Computed values

Crystal, Space group, Functional, B0 [GPa]
ordered HfTe₀.₇₅Se₀.₂₅, C2, GGA-PBEsol, 119
Ti6C2O, P42/mnm, r2SCAN meta-GGA, 196
FePdAs₂Se₂, P2₁, r2SCAN meta-GGA, 123
Be₃ZnCd₂S₄Se₂, P1, HSE06 hybrid DFT, 75